Calculated properties

Calculations on Sr6BiAl(BO3)6 (R-3) (at 600 K) with r²SCAN yield a force from third-order IFCs as % of that from second-order IFCs at classical thermal displacements of 19, a percentage share of four-phonon interactions in the scattering of heat-conducting phonons of 20 and a coherences' conductivity κ_C as a percentage of total lattice thermal conductivity of 53.
With r²SCAN, we obtain for Sr2Ga2S5 (Pbca) (at 600 K) a force from third-order IFCs as % of that from second-order IFCs at classical thermal displacements of 26, a percentage share of four-phonon interactions in the scattering of heat-conducting phonons of 10 and a coherences' conductivity κ_C as a percentage of total lattice thermal conductivity of 36.